DFT results

MgZn3O4 in Pm was studied in SevenNet-l3i5 (machine-learned potential), where its cell volume V equals 98.97 Å³ and its number of formula units Z equals 1.